DFT results

Q: What does r2SCAN+U give for MoKF4 [#14]?
A: The unit cell volume (12 atoms) is 195.2 Å³.

Q: What does r2SCAN meta-GGA give for YSi5 [#166]?
A: The volume of the unit cell (hexagonal axes, 216 atoms) is 4456 Å³.

Q: What does r2SCAN meta-GGA give for GaYN2 [#12]?
A: The conventional cell volume is 299.1 Å³, the number of atoms in the cell is 24 and the volume per atom is 12.46 Å³.

Q: What does MACE-MPA-0 (machine-learned potential) give for HfZr2NbN4 [R3m]?
A: The unit cell volume (hexagonal axes) is 282.9 Å³ and the number of formula units Z is 3.